{"formula": "Al6N2P3As", "sg": "P3m1", "xc": "SCAN+rVV10", "volume of the unit cell (Z = 1) [Å³]": 204.5}
{"formula": "K2Ce(PO4)2", "sg": "I4_1/amd", "xc": "LAK", "volume of the unit cell [Å³]": 836.2, "number of atoms in the cell": 52}
{"formula": "SrCrO4 (strontium chromate)", "sg": "P6_222", "xc": "r2SCAN", "volume of the unit cell (18 atoms) [Å³]": 330.7}
{"formula": "NiAsO3", "sg": "P-31m", "xc": "r²SCAN+U+rVV10", "volume of the unit cell [Å³]": 124.1, "number of formula units Z": 2}
{"formula": "hexagonal Gd2O3", "sg": "P-3m1", "xc": "PBEsol", "volume of the unit cell (Z = 1) [Å³]": 69.37, "volume per atom [Å³]": 13.87}
{"formula": "GdIrIn", "sg": "P-62m", "xc": "r2SCAN", "volume of the unit cell [Å³]": 194.0, "number of atoms in the cell": 9}
{"formula": "CsNaSn2Sb2", "sg": "P-3m1", "xc": "r2SCAN", "volume of the unit cell (6 atoms) [Å³]": 215.6}
{"formula": "SrHf7O15", "sg": "P-1", "xc": "r2SCAN", "volume of the unit cell (46 atoms) [Å³]": 552.9}